{"compound": "shcherbinaite (V2O5)", "system": "absolute temperature 300 K", "method": "r2SCAN+rVV10", "a-axis phonon thermal conductivity κph [W/m·K]": 11, "κL along b [W/m·K]": 6.5, "κL,c [W/m·K]": 3.9, "observed": "thermal conductivity = 4.4 W/(m K) (298 K)"}